* YHfRh (C2/m, monoclinic): r²SCAN volume of the unit cell 268.2 Å³, number of formula units Z 4
* NaKO (R3m, rhombohedral): GGA-PBEsol volume of the unit cell (hexagonal axes) 170.0 Å³, number of formula units Z 3
* Ti$_{5}$Ge$_{3}$ (P6$_{3}$/mcm, hexagonal): PET-OMAD-S (machine-learned potential) volume of the unit cell (16 atoms) 250.5 Å³, volume per atom 15.66 Å³
* Dy$_{2}$O$_{2}$(O$_{2}$) (C2/m, monoclinic): r²SCAN volume of the unit cell 153.1 Å³, number of atoms in the cell 12, volume per atom 12.76 Å³
* Mg2CuScS4 (Pmm2): HSE volume of the unit cell 177.2 Å³, number of atoms in the cell 8
* CdZnSeTe (R3m, rhombohedral): GGA-PBEsol volume of the unit cell (hexagonal axes) 336.7 Å³, number of formula units Z 3
* Ag$_{2}$In (P6$_{3}$/mmc, hexagonal): vdW-DF-C09 volume of the unit cell 112.1 Å³, number of formula units Z 2
* Sc$_{2}$Pd$_{2}$Ge$_{3}$ (Cmcm, orthorhombic): r²SCAN volume of the unit cell (28 atoms) 491.4 Å³
* Cu2SiS3 (P31): r²SCAN volume of the unit cell (Z = 3) 313.4 Å³
* strontium metagermanate (Pm$\bar{3}$m, cubic): optB88-vdW volume of the unit cell (5 atoms) 56.60 Å³
* GeSSe (P21/m): rVV10 volume of the unit cell (6 atoms) 132.6 Å³
* RuO4 (C2/c): r2SCAN+D3(BJ) volume of the unit cell (Z = 4) 291.0 Å³
* L12 Ni$_{3}$Sn: DFT-LDA volume of the unit cell (Z = 1) 48.79 Å³, volume per atom 12.20 Å³
* Co8Ge (I4/mmm): r²SCAN volume of the unit cell (Z = 2) 200.7 Å³
* IrSn4 (Ccce): r²SCAN volume of the unit cell 464.7 Å³, number of formula units Z 4, volume per atom 23.23 Å³
* NiGeO$_{3}$ (Cmcm, orthorhombic): GGA-PBEsol volume of the unit cell 189.4 Å³, number of formula units Z 4